{"formula": "Rb2LiYCl6 (rubidium lithium yttrium chloride)", "sg": "Fm-3m", "xc": "r2SCAN with spin–orbit coupling", "spin-splitting coefficient α for conduction electrons [eV Å]": 0.00}